DFT results

Mn2Fe3Pt2Co in Pmm2 by HSE06 hybrid DFT -> unit cell volume 112.3 Å³, number of atoms in the cell 8
Ti2BaSe5 in P21/m by r2SCAN meta-GGA -> unit cell volume (Z = 2) 408.8 Å³
B2 CoFe in Pm-3m by HSE06 hybrid DFT -> unit cell volume 23.58 Å³, number of formula units Z 1, volume per atom 11.79 Å³
Au3Mo2Mg in P4/mmm by MS-B86bl -> conventional cell volume (Z = 1) 97.45 Å³
GaPd5 in Pmmn by DFT (PBEsol) -> conventional cell volume (Z = 2) 172.8 Å³, volume per atom 14.40 Å³
Ag2SrLi2 in I4/mmm by r2SCAN meta-GGA -> cell volume 235.1 Å³, number of atoms in the cell 10
Ag2BaSb2 in I4/mmm by DFT (PBEsol) -> cell volume (Z = 2) 265.3 Å³
Mn3MgSeSTe2 in Pm by MACE-MPA-0 (machine-learned potential) (remark: not the ground state) -> cell volume V (8 atoms) 228.9 Å³